[DFT (r2SCAN)] BaAu10Bi in Pmmm: g(E_F) = 0.32 per eV per atom
[r2SCAN with HSE06 band edges] CaAs2O6 in P-31m, #162, O_i, in the growth regime where the defect forms most readily (remark: further charges may be stable): formation energy at the VBM for charge state +1 = 1.61 eV, formation energy at the VBM for charge state 0 = 3.33 eV, formation energy at the VBM for charge state -1 = 8.28 eV
[DFT (r2SCAN)] Pd6As in P4/mmm, #123: Pd-4d N(E_F) per eV per Pd atom = 0.49, As-4s N(E_F) per eV per As atom = 0.10, As-4p N(E_F) per eV per As atom = 0.39
[DFT (r2SCAN)] Tm3Co11B4 in P6/mmm, #191: volume per atom = 11.5 Å3/atom
[DFT (r2SCAN)] Ni3GeS in Pmc2_1, #26: R at λ = 450 nm = 52 %, R at λ = 550 nm = 54 %, R at λ = 633 nm = 54 %, R at λ = 650 nm = 54 %
[DFT-PBEsol] Ti4CrMoFe2 in P4/mmm, #123: bulk modulus = 193 GPa
[r2SCAN+U] MgMn2(BO3)2 in R-3, #148: E_form = -2.55 eV/atom
[DFT (r2SCAN)] Y5Rh4Pt in P4/mmm, #123: volume per atom = 20.2 Å3/atom